DFT (r2SCAN) run on PtPb4 [Ccce] finished: unit-cell volume (Z = 4) = 557.1 Å³